Task: estimate the r2SCAN meta-GGA result for Th3Bi2N2 (space group I4/mmm) (remark: the magnetic order is undecided).
Answer: net magnetization 0.0 μB per atom

Task: estimate the r2SCAN meta-GGA result for CaPt6P2 (space group Pa-3, #205).
Answer: net magnetization 0.0 μB per atom

Task: estimate the r2SCAN meta-GGA result for MnFe7 (space group I4/mmm, #139).
Answer: net magnetization 2.8 μB per atom

Q: What does r2SCAN meta-GGA give for VFe2Co (space group Fm-3m, #225)?
A: The net magnetization is 1.4 μB per atom.

Task: estimate the r2SCAN meta-GGA result for Fr5OsO6 (space group C2/m, #12).
Answer: net magnetization 0.1 μB per atom

Q: What does r2SCAN meta-GGA give for Cu2In9O2N6 (space group I-4m2)?
A: The net magnetization is 0.0 μB per atom.

Q: What does r²SCAN+U+rVV10 give for InGa2TiBr6 (space group P-1, #2)?
A: The net magnetization is 0.0 μB per atom.

Task: estimate the r²SCAN+U result for Rb2TlV2F7 (space group I4/mmm, #139).
Answer: net magnetization 0.0 μB per atom

Q: What does r²SCAN+U give for Sr6BiFe(BO3)6 (space group R-3, #148)?
A: The net magnetization is 0.2 μB per atom.

Q: What does PBEsol+SOC give for SmScP2 (space group R-3m, #166)?
A: The net magnetization is 1.3 μB per atom.

Q: What does r²SCAN+rVV10 give for ZrIrBi (space group F-43m, #216)?
A: The net magnetization is 0.0 μB per atom.

Q: What does r²SCAN+rVV10 give for K2NpSe3 (space group C2/m, #12)?
A: The net magnetization is 0.0 μB per atom.

Q: What does r2SCAN meta-GGA give for CuPdO2 (space group Pmna, #53)?
A: The net magnetization is 0.0 μB per atom.

Q: What does r2SCAN meta-GGA give for Na6Sr4CaCdIn6O18 (space group C2)?
A: The net magnetization is 0.0 μB per atom.

Q: What does r2SCAN meta-GGA give for Mg14VZn (space group Amm2, #38)?
A: The net magnetization is 0.0 μB per atom.

Q: What does r²SCAN+U give for SrLaFeSnO6 (space group Pc, #7)?
A: The net magnetization is 0.0 μB per atom.

Q: What does r²SCAN+U give for NaLi2MnO4 (space group Pmn21, #31)?
A: The net magnetization is 0.2 μB per atom.

Task: estimate the RPBE result for cubic Laves phase CeAl2.
Answer: net magnetization 0.3 μB per atom

Q: What does r²SCAN+rVV10 give for ZnSnO2 (space group P42/m, #84)?
A: The net magnetization is 0.0 μB per atom.

Q: What does r2SCAN meta-GGA give for Ti6Co2Rh (space group Immm)?
A: The net magnetization is 0.0 μB per atom.

Q: What does r²SCAN+rVV10 give for AgAl4Te7 (space group Pmn21, #31)?
A: The net magnetization is 0.1 μB per atom.

Task: estimate the r2SCAN meta-GGA result for Ti6Al2C (space group Fm-3m).
Answer: net magnetization 0.3 μB per atom

Q: What does r2SCAN meta-GGA give for Sr2Sn2Te (space group R-3m, #166)?
A: The net magnetization is 0.0 μB per atom.

Task: estimate the HSE06 hybrid DFT result for PtCo3Ni (space group R3m, #160) ([010] axis strained uniaxially by +0.75%).
Answer: net magnetization 1.5 μB per atom